{"formula": "orthorhombic CsCN7", "sg": "P212121, no. 19", "xc": "DFT (r2SCAN)", "bulk modulus [GPa]": 12}
{"formula": "hexagonal LaIr4Zn", "sg": "P-6m2, no. 187", "xc": "DFT (r2SCAN)", "colour CIELAB (L*)": 81, "colour CIELAB (a*)": 1, "colour CIELAB (b*)": 5, "colour CIELAB (C*)": 5}
{"formula": "trigonal K2Fe4O7", "sg": "P-31m, no. 162", "xc": "r2SCAN+U", "largest atomic moment [μB]": 3.98, "magnetisation [T]": 0.00, "lead of parallel spins over the best other order [meV per magnetic atom]": -269}
{"formula": "Td-WTe2–ML ZrS2 interface", "xc": "r2SCAN+rVV10", "unrelaxed work of separation [J/m²]": 0.252, "spacing [Å]": 3.33, "work function of the contact [eV]": 4.70, "change of vacuum level on adding the sheet [eV]": 0.616}
{"formula": "tetragonal BaLa2CoS5", "sg": "I4/mcm, no. 140", "xc": "DFT (r2SCAN)", "mean Bader charge (Ba) [e]": 1.54, "mean Bader charge (La) [e]": 1.90, "mean Bader charge (Co) [e]": 0.89, "mean Bader charge (S) [e]": -1.25}
{"formula": "(001) monoclinic Ga2IrNb3O12 surface", "sg": "P21/c, no. 14", "xc": "DFT (r2SCAN)", "surface energy [J/m²]": 0.94}
{"formula": "monoclinic Hf2S3Te", "sg": "C2/m, no. 12", "case": "nanosheet, 4-layer slab", "xc": "HSE06+D3", "cleavage energy [J/m²]": 0.27}
{"formula": "triclinic FeV3O8", "sg": "P-1, no. 2", "xc": "r2SCAN+U shifted to the HSE06 gap", "calculated onset above band gap [eV]": 0.07, "onset of direct absorption at 10 per μm [eV]": 2.81, "direct absorption at 589 nm [per μm]": 0.00, "efficiency of an ideal solar cell 0.5 μm thick by direct absorption [%]": 14.4}
{"formula": "monoclinic NaSi", "sg": "C2/c, no. 15", "xc": "r2SCAN + SOC", "undoped Seebeck coefficient (900 K) [μV/K]": -275}
{"formula": "tetragonal Y2Ir4Ga3Al", "sg": "P-4m2, no. 115", "xc": "DFT (r2SCAN)", "nearest neighbours (Ir–Ga) [Å]": 2.44, "nearest neighbours (Ir–Al) [Å]": 2.49, "nearest neighbours (Y–Ga) [Å]": 3.15}
{"formula": "monoclinic KNa3Ag2Sb2", "sg": "Pm, no. 6", "xc": "DFT (r2SCAN)", "r2SCAN gap without the coupling [eV]": 0.93}
{"formula": "rhombohedral Ca2NiTiO6", "sg": "R-3, no. 148", "case": "T = 300 K", "xc": "r2SCAN+U", "cubic forces at classical thermal displacements percent of harmonic": 14, "four phonon percent of heat carrying phonons scattering": 25, "tunnelling percent of conductivity": 26}
{"formula": "BC8 Si", "xc": "SG4", "lowest optical phonon at the zone centre (negative if imaginary) [cm⁻¹]": 132.6}
{"formula": "monoclinic Cs2KRbAg2Sb2", "sg": "Pm, no. 6", "xc": "DFT (r2SCAN)", "highest zone-centre vibration of the computed cell [cm⁻¹]": 187.4, "energy of mixing from CsRbAgSb and CsKAgSb in the Ama2 structure [meV/atom]": -0.388}
{"formula": "rhombohedral ZnCN2", "sg": "R-3m, no. 166", "xc": "hybrid DFT (HSE06)", "remark": "doubtful", "hole mass (harmonic mean over directions) [m_e]": 0.836}
{"formula": "rhombohedral AcHICl", "sg": "R3m, no. 160", "case": "T = 300 K", "xc": "r2SCAN+rVV10", "median speed (heat carriers along the worst direction) [km/s]": 1.1, "median lifetime (heat carriers along the worst direction) [ps]": 72}
{"formula": "orthorhombic Hf2SSeTe2", "sg": "Pmm2, no. 25", "xc": "hybrid DFT (HSE06)", "calculated band gap [eV]": 0.00}
{"formula": "orthorhombic CuNb2O6", "xc": "DFT (r2SCAN)", "highest mode slope [cm-1/GPa]": -0.6, "highest mode Gruneisen parameter": -0.09, "bulk modulus [GPa]": 129}
{"formula": "olivine Mn2GeS4", "xc": "DFT (r2SCAN)", "Neel temperature [K]": 118, "mean field temperature [K]": 196, "Curie Weiss temperature [K]": -310, "magnon bandwidth [meV]": 30, "fastest magnon speed [km/s]": 7.2}
{"formula": "LiPuF4", "sg": "I41/a", "xc": "r2SCAN+U", "net magnetic moment [μB per atom]": 0.00}
{"formula": "orpiment (As2S3)", "sg": "P21/c", "case": "interstitial S, in the growth that favours it most", "xc": "r2SCAN+rVV10 with HSE06 band edges", "formation energy with Fermi level in mid gap [eV]": 1.04}
{"formula": "rhombohedral Lu2RuNi3", "sg": "R-3m, no. 166", "case": "-2.4% equibiaxial strain in (10-10)", "xc": "hybrid DFT (HSE06)", "lowest optical phonon at the zone centre (negative if imaginary) [cm⁻¹]": 93.42}
{"formula": "Rb2Au2SeS3", "sg": "Amm2", "xc": "WC", "calculated band gap [eV]": 0.86}
{"formula": "C14H11CsO4", "sg": "C2/c", "xc": "hybrid DFT (HSE06)", "calculated least direct gap [eV]": 4.77, "calculated band gap with spin-orbit coupling [eV]": 4.77}